First-principles data

- Rh2CaO4 (Fd-3m, cubic): SevenNet-l3i5 (machine-learned potential) unit cell volume 726.6 Å³, number of atoms in the cell 56
- PbAgBrCl2 (Pm, monoclinic): DFT (r2SCAN) unit cell volume (5 atoms) 167.8 Å³
- TbCo4Ga (Cmmm): DFT (r2SCAN) unit cell volume (12 atoms) 174.0 Å³
- MnZnF4 (P-1): DFT-PBEsol (remark: not the ground state) unit cell volume 289.3 Å³, number of formula units Z 4
- HfSc2MnSe6 (Fdd2, orthorhombic): r2SCAN+rVV10 unit cell volume (80 atoms) 1890 Å³
- Fe6Si2B (P-62m, hexagonal): DFT-PBEsol unit cell volume (Z = 1) 93.24 Å³
- IrTaSi2 (Pmc21, orthorhombic): PET-OMat-S (machine-learned potential) unit cell volume (Z = 2) 118.7 Å³
- Ni9AgAu2C3 (P-3m1): optPBE-vdW unit cell volume (15 atoms) 172.5 Å³
- InGeSe (P-3m1, trigonal): HSE06+D3 unit cell volume 157.2 Å³, number of atoms in the cell 6
- Mo3Bi2O12 (P-4, tetragonal): r2SCAN+rVV10 unit cell volume 240.9 Å³, number of atoms in the cell 17
- Zn2MgSbAs (C2/m, monoclinic): SevenNet-0 (machine-learned potential) unit cell volume (20 atoms) 441.5 Å³
- SnGaIr2 (P-6m2, hexagonal): DFT-PBEsol unit cell volume (4 atoms) 70.64 Å³, volume per atom 17.66 Å³
- Ga7P2N4Sb (R3m, rhombohedral): DFT-PBEsol unit cell volume (hexagonal axes, 42 atoms) 659.0 Å³, volume per atom 15.69 Å³
- Ba3SiO (P63/mmc): hybrid DFT (HSE06) unit cell volume (10 atoms) 303.2 Å³, volume per atom 30.32 Å³
- Ti3SSe3Te2 (P3m1, trigonal): rVV10 unit cell volume (Z = 1) 214.8 Å³
- Al2Pt2Ca (I4/mmm, tetragonal): DFT (r2SCAN) unit cell volume (10 atoms) 187.1 Å³